Nd₂Zn₂Ga₃ [No. 63] was studied in anisotropic Eliashberg theory in PBEsol, where its anisotropic Eliashberg Tc equals 0.4 K.

W2Tc5Ge2 [I4/mmm] was studied in anisotropic Eliashberg theory in PBEsol, where its anisotropic Eliashberg Tc equals 8.3 K.